{"formula": "AgAsOF4", "sg": "P21/c, No. 14", "xc": "r²SCAN shifted to the HSE06 gap", "refractive index at long wavelengths": 1.60, "electronic permittivity": 2.57, "refractive index at 589 nm": 1.62, "birefringence at long wavelengths": 0.024, "birefringence at 589 nm": 0.026, "Abbe number": 49}
{"formula": "Cr2CaS4", "sg": "Imma, No. 74", "xc": "r²SCAN shifted to the HSE06 gap", "refractive index at long wavelengths": 2.70, "electronic permittivity": 7.26, "refractive index at 589 nm": 3.11, "birefringence at long wavelengths": 0.038, "birefringence at 589 nm": 0.089, "onset of direct absorption at 1 per μm [eV]": 2.19}
{"formula": "C8H16N2O2", "sg": "P21/c, No. 14", "xc": "r²SCAN+rVV10 shifted to the HSE06 gap", "refractive index at long wavelengths": 1.58, "electronic permittivity": 2.51, "refractive index at 589 nm": 1.60, "birefringence at long wavelengths": 0.079, "birefringence at 589 nm": 0.090, "Abbe number": 43}
{"formula": "TeAt3", "sg": "C2/m, No. 12", "xc": "r²SCAN+rVV10 shifted to the HSE06 gap", "refractive index at long wavelengths": 3.30, "electronic permittivity": 10.9, "refractive index at 589 nm": 6.17, "birefringence at long wavelengths": 1.464, "birefringence at 589 nm": 5.616, "onset of direct absorption at 1 per μm [eV]": 1.71}
{"formula": "ZrPdF6", "sg": "R-3, No. 148", "xc": "r²SCAN shifted to the HSE06 gap", "refractive index at long wavelengths": 1.55, "electronic permittivity": 2.42, "refractive index at 589 nm": 1.57, "birefringence at long wavelengths": 0.016, "birefringence at 589 nm": 0.018, "Abbe number": 41}
{"formula": "O3-NaCrO2", "sg": "R-3m", "xc": "r²SCAN+U shifted to the HSE06 gap", "refractive index at long wavelengths": 1.94, "electronic permittivity": 3.76, "refractive index at 589 nm": 1.98, "birefringence at long wavelengths": 0.150, "birefringence at 589 nm": 0.165, "Abbe number": 34}
{"formula": "VKHBP2O9", "sg": "P-1, No. 2", "xc": "r²SCAN+U shifted to the HSE06 gap", "refractive index at long wavelengths": 1.63, "electronic permittivity": 2.67, "refractive index at 589 nm": 1.65, "birefringence at long wavelengths": 0.054, "birefringence at 589 nm": 0.064, "Abbe number": 45}
{"formula": "CsV(C2O4)2·6H2O", "sg": "C2/m, No. 12", "xc": "r²SCAN+U+rVV10 shifted to the HSE06 gap", "refractive index at long wavelengths": 1.57, "electronic permittivity": 2.46, "refractive index at 589 nm": 1.58, "birefringence at long wavelengths": 0.210, "birefringence at 589 nm": 0.226, "Abbe number": 48}
{"formula": "C10H10Br2O6", "sg": "Cc, No. 9", "xc": "r²SCAN+rVV10 shifted to the HSE06 gap", "refractive index at long wavelengths": 1.72, "electronic permittivity": 2.97, "refractive index at 589 nm": 1.77, "birefringence at long wavelengths": 0.176, "birefringence at 589 nm": 0.226, "Abbe number": 18}
{"formula": "Fr2AuCl4", "sg": "P4/mmm", "xc": "r²SCAN+rVV10 shifted to the HSE06 gap", "refractive index at long wavelengths": 1.76, "electronic permittivity": 3.11, "refractive index at 589 nm": 1.57, "birefringence at long wavelengths": 0.227, "birefringence at 589 nm": 0.089, "onset of direct absorption at 1 per μm [eV]": 1.82}
{"formula": "CsTl2Mn3Cl9", "sg": "R-3m", "xc": "r²SCAN+U+rVV10 shifted to the HSE06 gap", "refractive index at long wavelengths": 1.88, "electronic permittivity": 3.55, "refractive index at 589 nm": 1.92, "birefringence at long wavelengths": 0.003, "birefringence at 589 nm": 0.003, "Abbe number": 31}
{"formula": "MnBi3O7", "sg": "Pm, No. 6", "xc": "r²SCAN+U shifted to the HSE06 gap", "refractive index at long wavelengths": 2.72, "electronic permittivity": 7.38, "refractive index at 589 nm": 2.79, "birefringence at long wavelengths": 0.081, "birefringence at 589 nm": 0.525, "onset of direct absorption at 1 per μm [eV]": 1.32}
{"formula": "CaFe2P4O14", "sg": "P-1, No. 2", "xc": "r²SCAN+U shifted to the HSE06 gap", "refractive index at long wavelengths": 1.73, "electronic permittivity": 3.00, "refractive index at 589 nm": 1.77, "birefringence at long wavelengths": 0.059, "birefringence at 589 nm": 0.071, "Abbe number": 27}
{"formula": "Cs4HgAs2", "sg": "R-3m", "xc": "r²SCAN+rVV10 shifted to the HSE06 gap", "refractive index at long wavelengths": 2.37, "electronic permittivity": 5.62, "refractive index at 589 nm": 3.02, "birefringence at long wavelengths": 0.513, "birefringence at 589 nm": 0.972, "onset of direct absorption at 1 per μm [eV]": 2.03}
{"formula": "La2NI2F", "sg": "Ibam, No. 72", "xc": "r²SCAN+rVV10 shifted to the HSE06 gap", "refractive index at long wavelengths": 2.19, "electronic permittivity": 4.79, "refractive index at 589 nm": 2.27, "birefringence at long wavelengths": 0.090, "birefringence at 589 nm": 0.100, "Abbe number": 20}
{"formula": "K2BaN4O8", "sg": "C2/m, No. 12", "xc": "r²SCAN shifted to the HSE06 gap", "refractive index at long wavelengths": 1.62, "electronic permittivity": 2.63, "refractive index at 589 nm": 1.65, "birefringence at long wavelengths": 0.209, "birefringence at 589 nm": 0.221, "Abbe number": 34}
{"formula": "Mg2CuF6", "sg": "P42/mnm, No. 136", "xc": "r²SCAN shifted to the HSE06 gap", "refractive index at long wavelengths": 1.41, "electronic permittivity": 2.00, "refractive index at 589 nm": 1.42, "birefringence at long wavelengths": 0.002, "birefringence at 589 nm": 0.002, "Abbe number": 100}
{"formula": "Ni6LiO6F", "sg": "I4/mmm, No. 139", "xc": "r²SCAN+U shifted to the HSE06 gap", "refractive index at long wavelengths": 2.08, "electronic permittivity": 4.33, "refractive index at 589 nm": 2.14, "birefringence at long wavelengths": 0.050, "birefringence at 589 nm": 0.057, "Abbe number": 26}
{"formula": "Gd2H2ICl3", "sg": "P3m1, No. 156", "xc": "r²SCAN+rVV10 shifted to the HSE06 gap", "refractive index at long wavelengths": 2.01, "electronic permittivity": 4.06, "refractive index at 589 nm": 2.06, "birefringence at long wavelengths": 0.086, "birefringence at 589 nm": 0.097, "Abbe number": 31}
{"formula": "TiCs2S3", "sg": "Cmcm, No. 63", "xc": "r²SCAN+rVV10 shifted to the HSE06 gap", "refractive index at long wavelengths": 2.23, "electronic permittivity": 4.97, "refractive index at 589 nm": 2.56, "birefringence at long wavelengths": 0.250, "birefringence at 589 nm": 0.789, "onset of direct absorption at 1 per μm [eV]": 2.23}
{"formula": "C8H12O5", "sg": "P-1", "xc": "r²SCAN+rVV10 shifted to the HSE06 gap", "refractive index at long wavelengths": 1.62, "electronic permittivity": 2.63, "refractive index at 589 nm": 1.64, "birefringence at long wavelengths": 0.205, "birefringence at 589 nm": 0.227, "Abbe number": 41}
{"formula": "PtTlF6", "sg": "R-3, No. 148", "xc": "r²SCAN shifted to the HSE06 gap", "refractive index at long wavelengths": 1.82, "electronic permittivity": 3.31, "refractive index at 589 nm": 1.94, "birefringence at long wavelengths": 0.057, "birefringence at 589 nm": 0.093, "onset of direct absorption at 1 per μm [eV]": 2.40}
{"formula": "Ag2Se2O7", "sg": "P-1, No. 2", "xc": "r²SCAN shifted to the HSE06 gap", "refractive index at long wavelengths": 1.92, "electronic permittivity": 3.71, "refractive index at 589 nm": 1.98, "birefringence at long wavelengths": 0.021, "birefringence at 589 nm": 0.027, "onset of direct absorption at 1 per μm [eV]": 3.17}
{"formula": "PdNaF3", "sg": "P21/m, No. 11", "xc": "r²SCAN shifted to the HSE06 gap", "refractive index at long wavelengths": 1.72, "electronic permittivity": 2.94, "refractive index at 589 nm": 1.79, "birefringence at long wavelengths": 0.129, "birefringence at 589 nm": 0.197, "Abbe number": 10}
{"formula": "NdNaCs2Br6", "sg": "Fm-3m, No. 225", "xc": "r²SCAN+rVV10 shifted to the HSE06 gap", "remark": "4f levels left out", "refractive index at long wavelengths": 1.75, "electronic permittivity": 3.08, "refractive index at 589 nm": 1.79, "Abbe number": 31, "onset of direct absorption at 1 per μm [eV]": 5.45, "theoretical onset above band gap [eV]": 0.15}
{"formula": "C10H4Fe2O7S", "sg": "P-1, No. 2", "xc": "r²SCAN+rVV10 shifted to the HSE06 gap", "refractive index at long wavelengths": 1.92, "electronic permittivity": 3.70, "refractive index at 589 nm": 2.00, "birefringence at long wavelengths": 0.146, "birefringence at 589 nm": 0.185, "Abbe number": 16}
{"formula": "UTeO5", "sg": "Pbcm, No. 57", "xc": "r²SCAN shifted to the HSE06 gap+SOC", "refractive index at long wavelengths": 2.11, "electronic permittivity": 4.43, "refractive index at 589 nm": 2.16, "birefringence at long wavelengths": 0.114, "birefringence at 589 nm": 0.134, "Abbe number": 27, "experiment": "UTeO5 (schmitterite, Pca21): refractive index 2.05 (at 589 nm, middle principal value)"}
{"formula": "YSbI6", "sg": "C2", "xc": "r²SCAN shifted to the HSE06 gap+SOC", "refractive index at long wavelengths": 2.42, "electronic permittivity": 5.84, "refractive index at 589 nm": 2.69, "birefringence at long wavelengths": 0.070, "birefringence at 589 nm": 0.123, "Abbe number": 5.4}
{"formula": "MgAgTlSe2", "sg": "Cmme, No. 67", "xc": "r²SCAN+rVV10 shifted to the HSE06 gap", "refractive index at long wavelengths": 2.66, "electronic permittivity": 7.06, "refractive index at 589 nm": 2.98, "birefringence at long wavelengths": 0.035, "birefringence at 589 nm": 0.066, "onset of direct absorption at 1 per μm [eV]": 2.11}
{"formula": "MoTlCs2Br6", "sg": "Fm-3m, No. 225", "xc": "r²SCAN+U+rVV10 shifted to the HSE06 gap", "refractive index at long wavelengths": 1.99, "electronic permittivity": 3.95, "refractive index at 589 nm": 2.10, "Abbe number": 11, "onset of direct absorption at 1 per μm [eV]": 3.38, "theoretical onset above band gap [eV]": 0.02}
{"formula": "Cr2KRb3Cl9", "sg": "P-3m1, No. 164", "xc": "r²SCAN+U+rVV10 shifted to the HSE06 gap", "refractive index at long wavelengths": 2.47, "electronic permittivity": 6.09, "refractive index at 589 nm": 1.47, "birefringence at long wavelengths": 1.385, "birefringence at 589 nm": 0.812, "onset of direct absorption at 1 per μm [eV]": 0.56}
{"formula": "Rb3At2Br", "sg": "Immm, No. 71", "xc": "r²SCAN shifted to the HSE06 gap+SOC", "refractive index at long wavelengths": 1.75, "electronic permittivity": 3.07, "refractive index at 589 nm": 1.81, "birefringence at long wavelengths": 0.004, "birefringence at 589 nm": 0.005, "Abbe number": 18}